{"formula": "orthorhombic SrPd2Bi", "sg": "Pna2_1", "xc": "PET-OMAD-S (machine-learned potential)", "volume of the unit cell [Å³]": 367.2, "number of formula units Z": 4, "volume per atom [Å³]": 22.95}
{"formula": "tetragonal ordered Sn0.5Si0.5C", "sg": "P-4m2", "xc": "LAK", "volume of the unit cell [Å³]": 52.83, "number of atoms in the cell": 4}